Simulation summary

HSE06 + spin-orbit coupling run on YCuW2O8 (P-1), holes finished: (S²σ/τ)_max at T = 300 K = 7.3 ×10¹⁰ W/(m K² s), (S²σ/τ)_max at T = 600 K = 13 ×10¹⁰ W/(m K² s), (S²σ/τ)_max at T = 900 K = 13 ×10¹⁰ W/(m K² s)
r2SCAN + spin-orbit coupling run on K₂LiAlP₂ (Ibam, #72), negative charge carriers (e⁻) finished: maximum power factor per unit relaxation time (PF/τ) for Seebeck magnitudes ≥ 100 μV/K at 300 K = 6.3 ×10¹⁰ W/(m K² s)
HSE06 + spin-orbit coupling run on melilite-type Sr₂ZnGe₂O₇, negative charge carriers (e⁻) finished: (S²σ/τ)_max at T = 300 K = 2.6 ×10¹⁰ W/(m K² s), (S²σ/τ)_max at T = 600 K = 7.2 ×10¹⁰ W/(m K² s), (S²σ/τ)_max at T = 900 K = 13 ×10¹⁰ W/(m K² s)
r2SCAN + spin-orbit coupling run on Ba₃Ir(CN)₃ (P6₃/m, #176), valence-band holes (remark: The undoped crystal's own electrons and holes change the coefficient by 10 μV/K or more up to 10¹⁸ per cm³ at 600 K and up to 10¹⁹ at 900 K, and the second set's often at heavier doping and lower temperature too. Those values, of which some even have their sign reversed, hang on the gap, and on giving electrons and holes the same relaxation time. r2SCAN usually makes a gap too narrow. HSE06 gives these bands a gap of 1.15 eV) finished: (S²σ/τ)_max at T = 300 K = 18 ×10¹⁰ W/(m K² s), (S²σ/τ)_max at T = 600 K = 27 ×10¹⁰ W/(m K² s), (S²σ/τ)_max at T = 900 K = 31 ×10¹⁰ W/(m K² s)
HSE06 + spin-orbit coupling run on SrZn₂P₂ (P3̄m1, #164), negative charge carriers (e⁻) finished: (S²σ/τ)_max at T = 300 K = 17 ×10¹⁰ W/(m K² s), (S²σ/τ)_max at T = 600 K = 51 ×10¹⁰ W/(m K² s), (S²σ/τ)_max at T = 900 K = 90 ×10¹⁰ W/(m K² s)
HSE06 + spin-orbit coupling run on Ga4Sb3As (I-42m), holes finished: (S²σ/τ)_max at T = 300 K = 4.4 ×10¹⁰ W/(m K² s), (S²σ/τ)_max at T = 600 K = 16 ×10¹⁰ W/(m K² s), (S²σ/τ)_max at T = 900 K = 35 ×10¹⁰ W/(m K² s)
HSE06 + spin-orbit coupling run on Sb₂TeS₂ (R3̄m, #166), negative charge carriers (e⁻) finished: (S²σ/τ)_max at T = 300 K = 15 ×10¹⁰ W/(m K² s), (S²σ/τ)_max at T = 600 K = 37 ×10¹⁰ W/(m K² s), (S²σ/τ)_max at T = 900 K = 69 ×10¹⁰ W/(m K² s)
r2SCAN + spin-orbit coupling run on Cu4Al (P213), electrons (remark: The undoped crystal's own electrons and holes change the coefficient by 10 μV/K or more up to 10²¹ per cm³ at 300 K, up to 10²¹ at 600 K and up to 10²¹ at 900 K, and the second set's often at heavier doping and lower temperature too. Those values, of which some even have their sign reversed, hang on the overlap, and on giving electrons and holes the same relaxation time. r2SCAN can close a real gap. HSE06 gives these bands no gap) finished: (S²σ/τ)_max at T = 900 K = 0.0015 ×10¹⁰ W/(m K² s)
HSE06 + spin-orbit coupling run on BaTe3 (P-421m), electrons finished: maximum power factor per unit relaxation time (PF/τ) for Seebeck magnitudes ≥ 100 μV/K at 300 K = 4.9 ×10¹⁰ W/(m K² s)
r2SCAN + spin-orbit coupling run on CaZnSn (P6₃mc, #186), negative charge carriers (e⁻) (remark: The undoped crystal's own electrons and holes change the coefficient by 10 μV/K or more up to 10²⁰ per cm³ at 300 K, up to 10²¹ at 600 K and up to 10²¹ at 900 K, and the second set's often at heavier doping and lower temperature too. Those values hang on the overlap, and on giving electrons and holes the same relaxation time. r2SCAN can close a real gap) finished: (S²σ/τ)_max at T = 300 K = 6.3 ×10¹⁰ W/(m K² s), (S²σ/τ)_max at T = 600 K = 21 ×10¹⁰ W/(m K² s), (S²σ/τ)_max at T = 900 K = 39 ×10¹⁰ W/(m K² s)
r2SCAN + spin-orbit coupling run on Ba₃Ga₂N₄ (Pnna, #52), valence-band holes finished: (S²σ/τ)_max at T = 300 K = 8.8 ×10¹⁰ W/(m K² s), (S²σ/τ)_max at T = 600 K = 12 ×10¹⁰ W/(m K² s), (S²σ/τ)_max at T = 900 K = 13 ×10¹⁰ W/(m K² s)
r2SCAN + spin-orbit coupling run on CaSc2TiO6 (R3), electrons (remark: The electrons are so heavy that they may hop rather than move in bands, which the calculation assumes) finished: (S²σ/τ)_max at T = 300 K = 15 ×10¹⁰ W/(m K² s), (S²σ/τ)_max at T = 600 K = 16 ×10¹⁰ W/(m K² s), (S²σ/τ)_max at T = 900 K = 14 ×10¹⁰ W/(m K² s)
HSE06 + spin-orbit coupling run on K₂PdC₂ (P3̄m1, #164), negative charge carriers (e⁻) finished: (S²σ/τ)_max at T = 300 K = 9.7 ×10¹⁰ W/(m K² s), (S²σ/τ)_max at T = 600 K = 26 ×10¹⁰ W/(m K² s), (S²σ/τ)_max at T = 900 K = 44 ×10¹⁰ W/(m K² s)
HSE06 + spin-orbit coupling run on chalcopyrite LiAlTe₂, negative charge carriers (e⁻) finished: (S²σ/τ)_max at T = 300 K = 10 ×10¹⁰ W/(m K² s), (S²σ/τ)_max at T = 600 K = 37 ×10¹⁰ W/(m K² s), (S²σ/τ)_max at T = 900 K = 66 ×10¹⁰ W/(m K² s)
r2SCAN + spin-orbit coupling run on ordered Mg₀.₇₅Cd₀.₂₅S (P4̄3m, #215), negative charge carriers (e⁻) finished: (S²σ/τ)_max at T = 300 K = 2.1 ×10¹⁰ W/(m K² s), (S²σ/τ)_max at T = 600 K = 5.7 ×10¹⁰ W/(m K² s), (S²σ/τ)_max at T = 900 K = 10 ×10¹⁰ W/(m K² s)
HSE06 + spin-orbit coupling run on MgCrO₄ (Cmcm, #63), negative charge carriers (e⁻) finished: (S²σ/τ)_max at T = 300 K = 12 ×10¹⁰ W/(m K² s), (S²σ/τ)_max at T = 600 K = 27 ×10¹⁰ W/(m K² s), (S²σ/τ)_max at T = 900 K = 34 ×10¹⁰ W/(m K² s)
r2SCAN + spin-orbit coupling run on ordered HgTe₀.₅Se₀.₂₅S₀.₂₅ (I4̄2m, #121), valence-band holes (remark: The undoped crystal's own electrons and holes change the coefficient by 10 μV/K or more up to 10¹⁹ per cm³ at 300 K, up to 10²⁰ at 600 K and up to 10²⁰ at 900 K, and the second set's often at heavier doping and lower temperature too. Those values, of which some even have their sign reversed, hang on the gap, and on giving electrons and holes the same relaxation time. r2SCAN usually makes a gap too narrow. HSE06 gives these bands no gap) finished: maximum power factor per unit relaxation time (PF/τ) for Seebeck magnitudes ≥ 100 μV/K at 300 K = 4.8 ×10¹⁰ W/(m K² s), maximum power factor per unit relaxation time (PF/τ) for Seebeck magnitudes ≥ 100 μV/K at 600 K = 16 ×10¹⁰ W/(m K² s)
HSE06 + spin-orbit coupling run on Ba₂Ag₂ZnO₂Se₂ (Cmce, #64), valence-band holes finished: (S²σ/τ)_max at T = 300 K = 4.7 ×10¹⁰ W/(m K² s), (S²σ/τ)_max at T = 600 K = 14 ×10¹⁰ W/(m K² s), (S²σ/τ)_max at T = 900 K = 24 ×10¹⁰ W/(m K² s)
r2SCAN + spin-orbit coupling run on La₃PtGa₅O₁₄ (P321, #150), valence-band holes (remark: The holes are so heavy that they may hop rather than move in bands, which the calculation assumes) finished: (S²σ/τ)_max at T = 300 K = 4.9 ×10¹⁰ W/(m K² s), (S²σ/τ)_max at T = 600 K = 3.4 ×10¹⁰ W/(m K² s), (S²σ/τ)_max at T = 900 K = 2.6 ×10¹⁰ W/(m K² s)
r2SCAN + spin-orbit coupling run on BaSb (P6̄2m, #189), negative charge carriers (e⁻) (remark: The undoped crystal's own electrons and holes change the coefficient by 10 μV/K or more up to 10¹⁹ per cm³ at 600 K and up to 10¹⁹ at 900 K, and the second set's often at heavier doping and lower temperature too. Those values hang on the gap, and on giving electrons and holes the same relaxation time. r2SCAN usually makes a gap too narrow. HSE06 gives these bands a gap of 0.50 eV) finished: (S²σ/τ)_max at T = 300 K = 18 ×10¹⁰ W/(m K² s), (S²σ/τ)_max at T = 600 K = 46 ×10¹⁰ W/(m K² s), (S²σ/τ)_max at T = 900 K = 77 ×10¹⁰ W/(m K² s)
r2SCAN + spin-orbit coupling run on ErAgS₂ (I4₁md, #109), valence-band holes finished: (S²σ/τ)_max at T = 300 K = 18 ×10¹⁰ W/(m K² s), (S²σ/τ)_max at T = 600 K = 39 ×10¹⁰ W/(m K² s), (S²σ/τ)_max at T = 900 K = 58 ×10¹⁰ W/(m K² s)
HSE06 + spin-orbit coupling run on InSiSe₃ (P3̄1m, #162), negative charge carriers (e⁻) finished: (S²σ/τ)_max at T = 300 K = 6.1 ×10¹⁰ W/(m K² s), (S²σ/τ)_max at T = 600 K = 20 ×10¹⁰ W/(m K² s), (S²σ/τ)_max at T = 900 K = 36 ×10¹⁰ W/(m K² s)
r2SCAN + spin-orbit coupling run on Ba2Ag2AsP (P-6m2), holes (remark: The undoped crystal's own electrons and holes change the coefficient by 10 μV/K or more up to 10¹⁸ per cm³ at 600 K and up to 10¹⁹ at 900 K, and the second set's often at heavier doping and lower temperature too. Those values hang on the gap, and on giving electrons and holes the same relaxation time. r2SCAN usually makes a gap too narrow. HSE06 gives these bands a gap of 0.74 eV) finished: (S²σ/τ)_max at T = 300 K = 5.2 ×10¹⁰ W/(m K² s), (S²σ/τ)_max at T = 600 K = 15 ×10¹⁰ W/(m K² s), (S²σ/τ)_max at T = 900 K = 24 ×10¹⁰ W/(m K² s)
r2SCAN + spin-orbit coupling run on Cs₃IO₅ (Cmcm, #63), negative charge carriers (e⁻) finished: (S²σ/τ)_max at T = 300 K = 3.1 ×10¹⁰ W/(m K² s), (S²σ/τ)_max at T = 600 K = 7.9 ×10¹⁰ W/(m K² s), (S²σ/τ)_max at T = 900 K = 13 ×10¹⁰ W/(m K² s)
HSE06 + spin-orbit coupling run on SnP3O9 (P312), electrons finished: (S²σ/τ)_max at T = 300 K = 3.9 ×10¹⁰ W/(m K² s), (S²σ/τ)_max at T = 600 K = 7.0 ×10¹⁰ W/(m K² s), (S²σ/τ)_max at T = 900 K = 7.5 ×10¹⁰ W/(m K² s)
HSE06 + spin-orbit coupling run on YAl₃O₆ (C2/c, #15), valence-band holes finished: (S²σ/τ)_max at T = 300 K = 9.6 ×10¹⁰ W/(m K² s), (S²σ/τ)_max at T = 600 K = 17 ×10¹⁰ W/(m K² s), (S²σ/τ)_max at T = 900 K = 20 ×10¹⁰ W/(m K² s)
HSE06 + spin-orbit coupling run on Ga3AlP4 (I-42m), electrons finished: (S²σ/τ)_max at T = 300 K = 13 ×10¹⁰ W/(m K² s), (S²σ/τ)_max at T = 600 K = 37 ×10¹⁰ W/(m K² s), (S²σ/τ)_max at T = 900 K = 79 ×10¹⁰ W/(m K² s)
r2SCAN + spin-orbit coupling run on ordered Ga₀.₅Al₁.₅O₃ (R3̄, #148), valence-band holes finished: (S²σ/τ)_max at T = 300 K = 26 ×10¹⁰ W/(m K² s), (S²σ/τ)_max at T = 900 K = 36 ×10¹⁰ W/(m K² s)
HSE06 + spin-orbit coupling run on TlIO₄ (I4₁/a, #88), negative charge carriers (e⁻) finished: (S²σ/τ)_max at T = 300 K = 13 ×10¹⁰ W/(m K² s), (S²σ/τ)_max at T = 600 K = 32 ×10¹⁰ W/(m K² s), (S²σ/τ)_max at T = 900 K = 43 ×10¹⁰ W/(m K² s)
HSE06 + spin-orbit coupling run on Li₈N₂Se (I4₁md, #109), valence-band holes finished: (S²σ/τ)_max at T = 300 K = 18 ×10¹⁰ W/(m K² s), (S²σ/τ)_max at T = 600 K = 26 ×10¹⁰ W/(m K² s), (S²σ/τ)_max at T = 900 K = 27 ×10¹⁰ W/(m K² s)
r2SCAN + spin-orbit coupling run on double perovskite Ca₂AlNbO₆, valence-band holes finished: (S²σ/τ)_max at T = 300 K = 27 ×10¹⁰ W/(m K² s), (S²σ/τ)_max at T = 600 K = 38 ×10¹⁰ W/(m K² s), (S²σ/τ)_max at T = 900 K = 41 ×10¹⁰ W/(m K² s)
HSE06 + spin-orbit coupling run on perovskite SrHfS₃ (Pnma, #62), negative charge carriers (e⁻) finished: (S²σ/τ)_max at T = 300 K = 19 ×10¹⁰ W/(m K² s), (S²σ/τ)_max at T = 600 K = 46 ×10¹⁰ W/(m K² s), (S²σ/τ)_max at T = 900 K = 71 ×10¹⁰ W/(m K² s)